Simulation summary

With r2SCAN+rVV10, we obtain for rhombohedral KYS$_2$(10$\bar{1}$4)/orthorhombic InPO$_4$(112) an interface separation energy of 0.717 J/m2, a smallest cross-interface atomic separation of 2.14 Å and an interface dipole of -1.76 eV.
With r2SCAN+rVV10, we obtain for cubic YN(100)/cubic BN(110) an interface separation energy of 1.26 J/m2, a smallest cross-interface atomic separation of 1.44 Å and an interface dipole of -2.49 eV.
Calculations on tetragonal Sn(110)/monoclinic As$_2$Se$_3$(010) with r2SCAN+rVV10 (remark: this method failed a lab check: work of separation) yield an interface separation energy of 0.395 J/m2.
With r2SCAN+rVV10, we obtain for cubic InSb(100)/orthorhombic Si$_2$CN$_4$(100) an interface separation energy of 0.718 J/m2, a smallest cross-interface atomic separation of 2.09 Å and an interface dipole of -1.09 eV.
Calculations on IrSi(011) with a TiN(001) overlayer with r2SCAN+rVV10 yield a work of interfacial separation per unit area of 2.04 J/m2, a W$_{ad}$ (capped at 2γ_metal) of 2.04 J/m2, a wetting angle of 82 degrees and an interface spacing of 1.90 Å.
Calculations on orthorhombic PtSi(101)/monoclinic VS$_4$(11$\bar{1}$) with r2SCAN+rVV10 (remark: this method failed a lab check: work of separation) yield an interface separation energy of 0.66 J/m2.
Calculations on R-3 Ba2BiSbO6(11-20) on P63/mmc MoSe2(0001) with r2SCAN+rVV10 yield an interface separation energy of 0.351 J/m2, a smallest cross-interface atomic separation of 2.96 Å and an interface dipole of -0.160 eV.
Calculations on Pm-3m TbHg(100) on I4/mmm Ca2ZnN2(001) with r2SCAN+rVV10 (remark: this method failed a lab check: work of separation) yield an interface separation energy of 2.37 J/m2.
Calculations on tetragonal PrOCl(001)/hexagonal MoSe$_2$(0001) with r2SCAN+rVV10 yield an interface separation energy of 0.254 J/m2, a smallest cross-interface atomic separation of 3.56 Å and an interface dipole of -0.0452 eV.
Calculations on P4/mbm YB4(100) on P63/mmc SrIn2P2(0001) with r2SCAN+rVV10 (remark: this method failed a lab check: work of separation) yield an interface separation energy of 2.46 J/m2.
With r2SCAN+rVV10, we obtain for orthorhombic Bi$_2$Al$_4$O$_9$(001)/cubic AgCl(100) an interface separation energy of 0.546 J/m2, a smallest cross-interface atomic separation of 2.36 Å and an interface dipole of -0.873 eV.
Calculations on cubic ZnAl$_2$S$_4$(111)/orthorhombic MoO$_3$(100) with r2SCAN+rVV10 yield an interface separation energy of 0.71 J/m2, a smallest cross-interface atomic separation of 1.82 Å and an interface dipole of -1.19 eV.
With r2SCAN+rVV10, we obtain for hexagonal Al$_5$C$_3$N(0001)/tetragonal OsAl$_2$(101) an interface separation energy of 2.04 J/m2, a smallest cross-interface atomic separation of 2.01 Å and an interface dipole of -1.24 eV.
With r2SCAN+rVV10, we obtain for Fm-3m K2Se(110) on P-3m1 Sm2O2Se(01-11) an interface separation energy of 0.390 J/m2, a smallest cross-interface atomic separation of 2.67 Å and an interface dipole of -1.03 eV.
With r2SCAN+rVV10, we obtain for Pm-3m HfRu(110) on Pnnm Pd2B(010) an interface separation energy of 3.99 J/m2, a smallest cross-interface atomic separation of 2.28 Å and a contact potential difference (CPD) of -0.14 eV.
With r2SCAN+rVV10, we obtain for F-43m YNiBi(100) on Amm2 BaTiO3(100) an interface separation energy of 1.61 J/m2, a smallest cross-interface atomic separation of 1.79 Å and an interface dipole of -0.26 eV.
Calculations on Pm-3m Ti3AlC(110) on Pbcn MgTe2O5(001) with r2SCAN+rVV10 (remark: this method failed a lab check: work of separation) yield an interface separation energy of 5.25 J/m2.
Calculations on Pbam PbZrO3(100) on I-42d CuGaTe2(110) with r2SCAN+rVV10 yield an interface separation energy of 0.63 J/m2, a smallest cross-interface atomic separation of 1.88 Å and an interface dipole of -0.80 eV.
Calculations on Cu(111) on B-ended Ta2B(001) (CuAl2 structure) with r2SCAN+rVV10 yield a work of interfacial separation per unit area of 3.80 J/m2, a W$_{ad}$ (capped at 2γ_metal) of 3.71 J/m2, a wetting angle of 0 degrees and an interface spacing of 1.67 Å.
Calculations on C2/c Y2MoO6(100) on I-42m Cu2ZnGeSe4(001) with r2SCAN+rVV10 yield an interface separation energy of 0.530 J/m2, a smallest cross-interface atomic separation of 2.00 Å and an interface dipole of -0.364 eV.
Calculations on I4/mmm In(101) on P63/mcm Zr5Al3C(10-10), fit 2 with r2SCAN+rVV10 yield an interface separation energy of 2.16 J/m2, a smallest cross-interface atomic separation of 2.80 Å and a contact potential difference (CPD) of -0.714 eV.
With r2SCAN+rVV10, we obtain for tetragonal RuO$_2$(101)/cubic SrMg(110), coincidence cell 2 an interface separation energy of 3.27 J/m2, a smallest cross-interface atomic separation of 1.93 Å and a contact potential difference (CPD) of 2.35 eV.
With r2SCAN+rVV10, we obtain for N-terminated ε-TaN-structured TaN(11$\bar{2}$1) with a Sb(0001) overlayer a work of interfacial separation per unit area of 0.77 J/m2, a W$_{ad}$ (capped at 2γ_metal) of 0.60 J/m2, a wetting angle of 0 degrees and an interface spacing of 1.74 Å.
Calculations on cubic HoMg(100)/orthorhombic AlGaN$_2$(100) [wurtzite (11-20)] with r2SCAN+rVV10 (remark: this method failed a lab check: work of separation) yield an interface separation energy of 3.74 J/m2.
Calculations on Cmcm SrSn(010) on P63/mmc Sc2O2S(0001) with r2SCAN+rVV10 (remark: this method failed a lab check: work of separation) yield an interface separation energy of 0.60 J/m2.
With r2SCAN+rVV10, we obtain for tetragonal zirconia-structured HfO$_2$(001) with a Ta(110) overlayer (remark: this method failed a lab check: a work of adhesion's change between two substrates) a work of interfacial separation per unit area of 2.42 J/m2, a W$_{ad}$ (capped at 2γ_metal) of 2.42 J/m2 and a wetting angle of 98.9 degrees.
Calculations on tetragonal CuAlTe$_2$(110)/tetragonal CsAuCl$_3$(112) with r2SCAN+rVV10 yield an interface separation energy of 0.58 J/m2, a smallest cross-interface atomic separation of 2.15 Å and an interface dipole of -0.77 eV.
With r2SCAN+rVV10, we obtain for orthorhombic Cu$_2$MgSiSe$_4$(010)/rhombohedral Bi$_2$Te$_3$(0001) an interface separation energy of 0.245 J/m2, a smallest cross-interface atomic separation of 3.58 Å and an interface dipole of -0.0261 eV.
With r2SCAN+rVV10, we obtain for Fm-3m Ca(110) on F-43m ZnSe(110) (remark: this method failed a lab check: work of separation) an interface separation energy of 1.72 J/m2.
Calculations on hexagonal YSi$_2$(10$\bar{1}$0)/cubic GaAs(110), coincidence cell 4 with r2SCAN+rVV10 (remark: this method failed a lab check: work of separation) yield an interface separation energy of 0.813 J/m2.
Calculations on cubic Pd$_{13}$Te$_3$(110)/cubic NdCd(110), coincidence cell 2 with r2SCAN+rVV10 yield an interface separation energy of 3.48 J/m2, a smallest cross-interface atomic separation of 2.58 Å and a contact potential difference (CPD) of 1.41 eV.
With r2SCAN+rVV10, we obtain for Rh(111) on Al2O3(01−12) (corundum structure) (remark: this method failed a lab check: a work of adhesion's change between two substrates) a work of interfacial separation per unit area of 1.53 J/m2, a W$_{ad}$ (capped at 2γ_metal) of 1.53 J/m2 and a wetting angle of 115 degrees.